Ba2Sn3O8 (space group C2/m) (-0.75% biaxial strain in the (001) plane) was studied in HISS, where its lowest zone-centre optic mode frequency (negative when imaginary) equals 98.43 1/cm. Within DFT (LDA), NiAs-type ScTe (space group P63/mmc) (+3% uniaxial strain along [11-20], other dimensions held) is found to have a lowest zone-centre optic mode frequency (negative when imaginary) of 119.5 1/cm. Within DFT-PBEsol, orthorhombic K2LiAgBr2Cl2 (space group Pmm2, no. 25) is found to have a lowest zone-centre optic mode frequency (negative when imaginary) of 30.42 1/cm, an onset of the high-absorption region (α ≥ 10/μm) of 4.056 eV, an optical reflectivity at a wavelength of 589 nm of 9.714 %, a real refractive index (589 nm) of 1.906, an extinction coefficient k at 589 nm of 0.000 and a real refractive index (193 nm) of 2.258. Within HSE06+D3, BiSI (space group P21/m) (on the lattice of BiSBr) is found to have a lowest zone-centre optic mode frequency (negative when imaginary) of 46.78 1/cm.